DFT results

1. LaGa₃Ge [Cmcm]: r2SCAN mean Bader charge (La) 1.50 e, mean Bader charge (Ga) -0.27 e, mean Bader charge (Ge) -0.69 e
2. brownmillerite-type dicalcium aluminate, Mg replacing Al, Wyckoff site 4a, (x, y, z) = (0, 0, 0.49), atomic chemical potentials minimizing the defect formation energy: r2SCAN with HSE06 band edges (remark: further charges may be stable) formation energy with Fermi level at valence band top (charge -1) 2.08 eV
3. MgB₂C₂ (001) [I4/mcm]: r2SCAN surface energy 0.99 J/m2
4. LaV2Fe9 [R-3m]: r2SCAN with spin–orbit coupling spin magnetisation 1.10 T
5. zinc germanium nitride [P2₁/c], conduction electrons: HSE06 with spin–orbit coupling highest power factor over relaxation time (300 K) 1.9 ×10¹⁰ W/(m K² s), highest power factor over relaxation time (600 K) 5.4 ×10¹⁰ W/(m K² s), highest power factor over relaxation time (900 K) 9.6 ×10¹⁰ W/(m K² s)
6. SrLaON [R3m]: r2SCAN mean on site force constant (Sr) 106 N/m, mean on site force constant (La) 170 N/m, mean on site force constant (O) 67 N/m, mean on site force constant (N) 106 N/m
7. ordered GaSe₀.₅S₀.₅ [P2/m], uniaxial strain ε = -1% along [010]: AK13 mean electron mass 0.49 m_e
8. LaAg4Ga2 [Cmmm]: PBEsol energy of formation -0.31 eV/atom